First-principles data

When MgZrHg2 (P4/mmm, #123) is calculated with r²SCAN, the Mg–Hg nearest-neighbor distance is 2.96 Å and the Zr–Hg nearest-neighbor distance is 3.06 Å.
We ran r²SCAN on La2NbO5 (Pnma, #62) and found that its Nb–O nearest-neighbor distance is 1.91 Å and its La–O nearest-neighbor distance is 2.37 Å.
We ran r²SCAN on CsRb(NO3)2 (C2/c, #15) and found that its N–O nearest-neighbor distance is 1.25 Å, its Rb–O nearest-neighbor distance is 2.88 Å and its Cs–O nearest-neighbor distance is 3.15 Å.
When TiPdAs (P-62m, #189) is calculated with r²SCAN, the Pd–As nearest-neighbor distance is 2.46 Å and the Ti–As nearest-neighbor distance is 2.69 Å.
When Sr2CaPt4Zn3 (P-4m2, #115) is calculated with r²SCAN, the Pt–Zn nearest-neighbor distance is 2.53 Å, the Ca–Pt nearest-neighbor distance is 2.77 Å and the Sr–Zn nearest-neighbor distance is 3.28 Å.
When MgZr(PO4)2·4H2O (P-1, #2) is calculated with r²SCAN, the H–O nearest-neighbor distance is 0.97 Å, the P–O nearest-neighbor distance is 1.52 Å, the Mg–O nearest-neighbor distance is 2.02 Å and the Zr–O nearest-neighbor distance is 2.05 Å.
When K2LiPuCl5 (Cmc21) is calculated with r2SCAN+U, the Li–Cl nearest-neighbor distance is 2.28 Å, the Pu–Cl nearest-neighbor distance is 2.82 Å and the K–Cl nearest-neighbor distance is 3.11 Å.
When BaBi4O6Br2 (I4/mmm, #139) is calculated with r2SCAN+rVV10, the Bi–O nearest-neighbor distance is 2.19 Å, the Ba–O nearest-neighbor distance is 2.70 Å and the Bi–Br nearest-neighbor distance is 3.20 Å.
When Na2YbNb2O7 (Imm2, #44) is calculated with r²SCAN, the Nb–O nearest-neighbor distance is 1.87 Å, the Na–O nearest-neighbor distance is 2.20 Å and the Yb–O nearest-neighbor distance is 2.42 Å.
We ran r²SCAN on LiBi3O4At2 (Amm2) and found that its Li–O nearest-neighbor distance is 2.11 Å, its Bi–O nearest-neighbor distance is 2.26 Å and its Bi–At nearest-neighbor distance is 3.57 Å.
We ran r²SCAN on Ta14NbSn (Cmmm, #65) and found that its NN Ta–Ta separation is 2.78 Å, its Ta–Nb nearest-neighbor distance is 2.86 Å and its Ta–Sn nearest-neighbor distance is 2.88 Å.
We ran r²SCAN on Y10Al3Sb3 (P-62m) and found that its Y–Al nearest-neighbor distance is 3.05 Å and its Y–Sb nearest-neighbor distance is 3.06 Å.
We ran r2SCAN+rVV10 on NaAgBiCl5 (C2/c) and found that its Ag–Cl nearest-neighbor distance is 2.56 Å, its Na–Cl nearest-neighbor distance is 2.66 Å and its Bi–Cl nearest-neighbor distance is 2.70 Å.
When K2PbZn2Se4 (C2/m, #12) is calculated with r2SCAN+rVV10, the Zn–Se nearest-neighbor distance is 2.39 Å, the Pb–Se nearest-neighbor distance is 3.03 Å and the K–Se nearest-neighbor distance is 3.36 Å.
When Y2Pt3CuGa4 (P-4m2, #115) is calculated with r²SCAN, the Pt–Ga nearest-neighbor distance is 2.45 Å, the Cu–Ga nearest-neighbor distance is 2.48 Å and the Y–Pt nearest-neighbor distance is 3.14 Å.
When RbCuCl3 (Pbcn, #60) is calculated with r2SCAN+rVV10, the Cu–Cl nearest-neighbor distance is 2.29 Å and the Rb–Cl nearest-neighbor distance is 3.35 Å.